{"formula": "CrSeS", "sg": "P6₃mc, #186", "xc": "r2SCAN+rVV10", "vertical distance between the top and bottom atoms of a layer [Å]": 3.03, "relaxation strain of the exfoliated layer [%]": -0.2, "stacking period per layer in the parent crystal [Å]": 6.24, "closest interlayer contact distance [Å]": 3.71}
{"formula": "pyrochlore Y₂Ge₂O₇", "case": "ion: H, by: interstitial, directions: 1", "xc": "HSE06 (on a learned potential's structures, which DFT didn't relax again where its forces were small, with any size correction from that potential's own relaxations, and in HSE06's lattice)", "HSE06 migration barrier of interstitial H along the lowest-energy path [eV]": 0.74}
{"formula": "NbBa₃NaO₆", "sg": "R3̄c, #167", "xc": "DFT-r2SCAN", "rms atomic displacement of sodium per Cartesian direction at 0 K [Å]": 0.064, "rms atomic displacement of barium per Cartesian direction at 0 K [Å]": 0.037, "rms atomic displacement of niobium per Cartesian direction at 0 K [Å]": 0.033, "rms atomic displacement of oxygen per Cartesian direction at 0 K [Å]": 0.062}
{"formula": "trigonal NiTe₂(0001)/cubic SrMg(111) interface", "xc": "r2SCAN+rVV10", "closest atomic contact across the interface [Å]": 2.77}
{"formula": "SrPtSnSi2", "sg": "I4mm", "xc": "DFT-r2SCAN", "formation energy from the elements [eV atom⁻¹]": -0.61}
{"formula": "AuY₄SeS₂", "sg": "P2/m, #10", "xc": "DFT-r2SCAN", "imaginary part of the interband dielectric function at 3 eV": 4.6, "imaginary part of the interband dielectric function at 5 eV": 5.5}
{"formula": "ordered SrSe₀.₂₅S₀.₇₅", "sg": "P4/mmm, #123", "case": "evaluated at temperature T = 300 K", "xc": "r2SCAN+rVV10", "force from third-order IFCs as % of that from second-order IFCs at classical thermal displacements": 17, "% of heat-carrying phonon scattering from 4ph processes": 8, "100 × κ_C/(κ_P + κ_C)": 2}
{"formula": "IrTa", "sg": "Pmma, #51", "xc": "optB88-vdW", "remark": "doubtful: it includes the strain energy of another functional's geometry", "formation energy from the elements [eV atom⁻¹]": -0.61}